DFT results

Al2Ga2Ce [No. 139] / PBEsol / net magnetic moment 0.65 μB/formula unit
C7H2NBr3 [No. 11] / r2SCAN+rVV10 / net magnetic moment 0.00 μB/formula unit
Pd6S [No. 163] / r2SCAN+rVV10 / net magnetic moment 0.00 μB/formula unit
Mg3Pd2AuH3 [P4/mmm] / r2SCAN / net magnetic moment 0.00 μB/formula unit